Simulation summary

C<sub>2</sub>TiZr (space group P4/mmm); r2SCAN; unit cell volume 46.91 Å³; number of formula units Z 1; volume per atom 11.73 Å³
NaSb (space group I41/acd); HSE06; unit cell volume 961.0 Å³; number of formula units Z 16
In<sub>4</sub>Pd (space group P4/mcc); r²SCAN+rVV10; unit cell volume 229.5 Å³; number of atoms in the cell 10
Fe7Co3Al10 (space group P2/m); PBEsol; cell volume V (20 atoms) 228.4 Å³
F<sub>2</sub>LiTl (space group C2/c); PBE; unit-cell volume 523.8 Å³; number of atoms in the cell 32
Sc<sub>2</sub>Te<sub>5</sub>V (space group C2/m); HSE06+D3; unit cell volume (32 atoms) 842.6 Å³
GaHfO<sub>5</sub>Sc (space group P2/m); r2SCAN; unit cell volume (Z = 4) 407.0 Å³
NbPb<sub>2</sub>Se<sub>6</sub>Ti (space group P-3m1); PBE; cell volume V 260.0 Å³; number of atoms in the cell 10
Al<sub>3</sub>As<sub>6</sub>B<sub>4</sub>N (space group R3m); PBEsol; volume of the conventional unit cell (hexagonal axes) 684.6 Å³; number of atoms in the cell 42
AuBaCd<sub>3</sub> (space group I4mm); PET-OMat-S (machine-learned potential); cell volume V 280.1 Å³; number of formula units Z 2
K2Pd3Te4 (space group Fmmm); PBEsol; unit cell volume (Z = 4) 1040 Å³; volume per atom 28.88 Å³
rhombohedral molybdenum disulphide; PET-MAD-S 1.6+D3(BJ) (machine-learned potential); unit cell volume (hexagonal axes) 160.4 Å³; number of formula units Z 3
CdHgTe<sub>5</sub>Zn<sub>3</sub> (space group Cm); PET-OMAD-S (machine-learned potential); cell volume V (20 atoms) 608.2 Å³
CdI2-type magnesium iodide; PBE+D3(BJ); cell volume 100.4 Å³; number of formula units Z 1
tantalum (space group Im-3m); PBE; cell volume V (2 atoms) 36.55 Å³
Ge<sub>2</sub>N<sub>8</sub>SiSn<sub>3</sub> (space group Pm); PET-OMat-S (machine-learned potential); volume of the unit cell 202.6 Å³; number of formula units Z 1
HfTaB4 (space group P6/mmm); PBEsol; volume of the unit cell 56.09 Å³; number of formula units Z 1
AgNaSc<sub>2</sub>Se<sub>2</sub>Te<sub>2</sub> (space group P4/mmm); PET-OMat-S (machine-learned potential); conventional cell volume (Z = 1) 193.8 Å³; volume per atom 24.23 Å³
GeO<sub>24</sub>V<sub>5</sub>Y<sub>6</sub> (space group I-4m2); r²SCAN+U; unit cell volume 961.9 Å³; number of atoms in the cell 72
NiPtTaV (space group Pmmm); r2SCAN; conventional cell volume (4 atoms) 55.92 Å³
ClIn<sub>3</sub>O<sub>4</sub> (space group P4/mmm); PBE; unit-cell volume (Z = 1) 131.3 Å³
calcium bromide (space group Fm-3m); RPBE; conventional cell volume (Z = 4) 389.6 Å³; volume per atom 32.47 Å³
Ge<sub>5</sub>Pb<sub>3</sub> (space group Amm2); PBEsol; cell volume V 468.4 Å³; number of formula units Z 2
Ca<sub>8</sub>Ga<sub>2</sub>Si (space group C2/m); r2SCAN; unit cell volume (Z = 2) 666.5 Å³; volume per atom 30.30 Å³
Si3C (space group P3m1); GFN1-xTB (tight binding); cell volume V 65.14 Å³; number of atoms in the cell 4
HgTe (space group P3221); PET-OMAD-S (machine-learned potential); cell volume (6 atoms) 179.2 Å³
Cd<sub>2</sub>FeNiZn<sub>4</sub> (space group P4/mmm); PBEsol; unit-cell volume (8 atoms) 114.3 Å³
CsFI (space group I4/mmm); PBEsol; unit-cell volume (12 atoms) 397.4 Å³
Ga<sub>2</sub>In<sub>2</sub>Y (space group I4/mmm); WC; cell volume (10 atoms) 232.4 Å³; volume per atom 23.24 Å³
PdSi<sub>2</sub> (space group Fm-3m); PET-OMat-S (machine-learned potential); conventional cell volume (12 atoms) 195.3 Å³; volume per atom 16.27 Å³
Co<sub>15</sub>Cu<sub>2</sub>Th<sub>2</sub> (space group R-3m); r2SCAN; conventional cell volume (hexagonal axes, 57 atoms) 751.3 Å³
RbPbIO6 (space group P312); HSE06; unit cell volume 162.0 Å³; number of atoms in the cell 9; volume per atom 18.00 Å³